First-principles data

Calculations on Al2WO6 (P42/mnm) (at 300 K) with r2SCAN yield a cutoff frequency for 50% of the phonon heat transport in 100 nm grains of 118 cm^-1 and a cutoff frequency for 90% of the phonon heat transport in 100 nm grains of 348 cm^-1. Calculations on HfZr2Se6 (P-3m1) (at 600 K) with r2SCAN+rVV10 yield a cutoff frequency for 50% of the phonon heat transport in 100 nm grains of 56 cm^-1 and a cutoff frequency for 90% of the phonon heat transport in 100 nm grains of 128 cm^-1. Calculations on orthorhombic Ba3HfF10 (barium hafnium fluoride) (Cmcm) (for T = 300 K) with r2SCAN yield a cutoff frequency for 50% of the phonon heat transport in 100 nm grains of 56 cm^-1 and a cutoff frequency for 90% of the phonon heat transport in 100 nm grains of 359 cm^-1. With r2SCAN, we obtain for half-Heusler AsCoHf (for T = 600 K) a cutoff frequency for 50% of the phonon heat transport in 100 nm grains of 83 cm^-1 and a cutoff frequency for 90% of the phonon heat transport in 100 nm grains of 201 cm^-1. With r2SCAN+U, we obtain for tetragonal As2FeO8Sc (I-4m2) (for T = 600 K) a cutoff frequency for 50% of the phonon heat transport in 100 nm grains of 115 cm^-1 and a cutoff frequency for 90% of the phonon heat transport in 100 nm grains of 378 cm^-1. Calculations on cubic iron mononitride (FeN) (F-43m) (for T = 600 K) with r2SCAN (remark: These force constants put the top of the spectrum at 581 cm⁻¹, where frozen waves give 616, so the fit is doubtful) yield a cutoff frequency for 50% of the phonon heat transport in 100 nm grains of 131 cm^-1 and a cutoff frequency for 90% of the phonon heat transport in 100 nm grains of 205 cm^-1. With r2SCAN+rVV10, we obtain for Cu2InGaTe2Se2 (C2) (at 300 K) a cutoff frequency for 50% of the phonon heat transport in 100 nm grains of 41 cm^-1 and a cutoff frequency for 90% of the phonon heat transport in 100 nm grains of 88 cm^-1. Calculations on orthorhombic NiScGaO4 (nickel scandium gallium oxide) (Imma) (for T = 300 K) with r2SCAN+U yield a cutoff frequency for 50% of the phonon heat transport in 100 nm grains of 114 cm^-1 and a cutoff frequency for 90% of the phonon heat transport in 100 nm grains of 286 cm^-1. Calculations on orthorhombic FeAlO3 (iron aluminum oxide) (Pna21) (for T = 600 K) with r2SCAN+U yield a cutoff frequency for 50% of the phonon heat transport in 100 nm grains of 96 cm^-1 and a cutoff frequency for 90% of the phonon heat transport in 100 nm grains of 251 cm^-1. With r2SCAN, we obtain for orthorhombic BaAl4O7 (barium aluminum oxide) (Pnma) (for T = 600 K) a cutoff frequency for 50% of the phonon heat transport in 100 nm grains of 293 cm^-1 and a cutoff frequency for 90% of the phonon heat transport in 100 nm grains of 615 cm^-1. With r2SCAN, we obtain for orthorhombic LaNO2Zr (Pnma) (for T = 300 K) a cutoff frequency for 50% of the phonon heat transport in 100 nm grains of 85 cm^-1 and a cutoff frequency for 90% of the phonon heat transport in 100 nm grains of 341 cm^-1. With r2SCAN, we obtain for clinopyroxene CaGe2O6Zn (C2/c) (for T = 600 K) a cutoff frequency for 50% of the phonon heat transport in 100 nm grains of 73 cm^-1 and a cutoff frequency for 90% of the phonon heat transport in 100 nm grains of 287 cm^-1. Calculations on hexagonal Al5C3N (P63/mmc) (for T = 300 K) with r2SCAN yield a cutoff frequency for 50% of the phonon heat transport in 100 nm grains of 211 cm^-1 and a cutoff frequency for 90% of the phonon heat transport in 100 nm grains of 421 cm^-1. With r2SCAN+rVV10, we obtain for hexagonal Rb2NaP (rubidium sodium phosphide) (P63/mmc) (for T = 300 K) a cutoff frequency for 50% of the phonon heat transport in 100 nm grains of 45 cm^-1 and a cutoff frequency for 90% of the phonon heat transport in 100 nm grains of 146 cm^-1. With r2SCAN+U, we obtain for delafossite CoCuO2 (for T = 300 K) a cutoff frequency for 50% of the phonon heat transport in 100 nm grains of 204 cm^-1 and a cutoff frequency for 90% of the phonon heat transport in 100 nm grains of 335 cm^-1. Calculations on trigonal BaSrAg2P2 (barium strontium silver phosphide) (P-3m1) (for T = 300 K) with r2SCAN+rVV10 yield a cutoff frequency for 50% of the phonon heat transport in 100 nm grains of 72 cm^-1 and a cutoff frequency for 90% of the phonon heat transport in 100 nm grains of 131 cm^-1. Calculations on orthorhombic Ba2InAlSe5 (barium indium aluminum selenide) (Cmc21) (for T = 300 K) with r2SCAN+rVV10 yield a cutoff frequency for 50% of the phonon heat transport in 100 nm grains of 48 cm^-1 and a cutoff frequency for 90% of the phonon heat transport in 100 nm grains of 141 cm^-1. With r2SCAN+U, we obtain for monoclinic vanadium(III) sulphate (V2(SO4)3) (C2/c) (for T = 300 K) a cutoff frequency for 50% of the phonon heat transport in 100 nm grains of 67 cm^-1 and a cutoff frequency for 90% of the phonon heat transport in 100 nm grains of 291 cm^-1. With r2SCAN, we obtain for Ba3HfZr2O9 (P-3m1) (at 600 K) a cutoff frequency for 50% of the phonon heat transport in 100 nm grains of 121 cm^-1 and a cutoff frequency for 90% of the phonon heat transport in 100 nm grains of 312 cm^-1. With r2SCAN, we obtain for monoclinic Er2OS2 (P21/c) (for T = 600 K) a cutoff frequency for 50% of the phonon heat transport in 100 nm grains of 53 cm^-1 and a cutoff frequency for 90% of the phonon heat transport in 100 nm grains of 164 cm^-1. With r2SCAN, we obtain for Pr2TiO5 (Pnma) (at 300 K) a cutoff frequency for 50% of the phonon heat transport in 100 nm grains of 74 cm^-1 and a cutoff frequency for 90% of the phonon heat transport in 100 nm grains of 263 cm^-1. Calculations on orthorhombic Si2Te (Cmcm) (for T = 300 K) with r2SCAN+rVV10 yield a cutoff frequency for 50% of the phonon heat transport in 100 nm grains of 82 cm^-1 and a cutoff frequency for 90% of the phonon heat transport in 100 nm grains of 221 cm^-1. With r2SCAN, we obtain for Rb2Hf3OF12 (R-3m) (at 600 K) a cutoff frequency for 50% of the phonon heat transport in 100 nm grains of 50 cm^-1 and a cutoff frequency for 90% of the phonon heat transport in 100 nm grains of 192 cm^-1. Calculations on tetragonal strontium cobalt vanadate (SrCo2V2O8) (I41cd) (for T = 600 K) with r2SCAN+U yield a cutoff frequency for 50% of the phonon heat transport in 100 nm grains of 49 cm^-1 and a cutoff frequency for 90% of the phonon heat transport in 100 nm grains of 314 cm^-1.